DFT results

r2SCAN+rVV10 gives MgSb$_{2}$Se$_{4}$ in C2/m a volume of 28.4 Å³/atom.
G0W0+BSE predicts that BaGe$_{2}$O$_{3}$ in C2/c (at 2 GPa) has a reflectance at 589 nm of 16.45 % and a refractive index at 589 nm of 2.364.
r2SCAN+U gives B$_{2}$CaO$_{6}$V in P$\bar{1}$ an elastic constant (C45) of -1.1 GPa, an elastic constant (C46) of -21.0 GPa and an elastic constant (C56) of 24.1 GPa.
r²SCAN predicts that Mg4ZnTa3N8 in R-3m has a permittivity at 633 nm (ε1) of 6.5 and a permittivity at 633 nm (ε2) of 1.5.
r2SCAN+rVV10 predicts that IrLa$_{4}$Se$_{3}$ in Cmmm has an electrons per atom (filled shells, Se 4p) of 4.5 and a band centre from the Fermi level (filled shells, Se 4p) of -4.12 eV.
PBEsol+DMFT predicts that Ga$_{3}$Mg$_{2}$Ni in Pmm2 (on the lattice of Mg2PdGa3) has a largest lasting moment of a d shell in the paramagnet of 0.075 μB, a largest instantaneous moment of a d shell of 0.944 μB and a mass enhancement of the quasiparticles of 1.147.
HSEsol gives B2 AgMg a bulk modulus of 70 GPa. Experiment gives it a bulk modulus of 66 GPa.
r²SCAN gives Cu$_{2}$EuF$_{2}$S$_{2}$Sr in P4mm a hole mass (in the ab plane) of 47 m_e.
HSE predicts that the (100) TeTi$_{5}$ surface in Cmmm (4.0 Å film) has a density of states within about 0.2 eV of the Fermi level of 0.790 states/eV per atom.
r2SCAN+rVV10 predicts that CsHoS$_{2}$ in R$\bar{3}$m has a volume of 28.2 Å³/atom.
r2SCAN50 predicts that As$_{3}$Ga$_{6}$InP$_{4}$ in R3m has a theoretical smallest direct gap of 3.967 eV.
GGA-PBEsol gives GaO$_{3}$Si in P$\bar{3}$1m a mean electron mass of 0.37 m_e.
HSE predicts that BaWO4 in P21/c has a theoretical band gap of 5.31 eV.
r2SCAN+rVV10 gives Ge$_{3}$P$_{3}$Rb$_{2}$ in C2/m a mean Bader basin volume (Rb) of 28.7 Å³, a mean Bader basin volume (Ge) of 21.7 Å³ and a mean Bader basin volume (P) of 30.9 Å³.
r2SCAN+rVV10 predicts that P41212 Ti5Si4(100) on R-3m NaErS2(0001) (remark: this method failed a lab check: work of separation) has a work of separation of 0.796 J/m².
r2SCAN+U predicts that F$_{6}$KNiRb$_{2}$ in I4/mmm has an energy above hull of 0.0 meV/atom and a density of 3.83 g/cm³.